At the r²SCAN+D3 level, amorphous Ge22Te78 (at.%) (remark: a learned potential made the glass) shows a per-atom formation energy of 0.0662 eV per atom.